DFT results

Task: estimate the r2SCAN result for rhombohedral In2Ti5N3 [#166].
Answer: superconducting transition temperature for μ* = 0.10 5.0 K and superconducting transition temperature for μ* = 0.16 1.7 K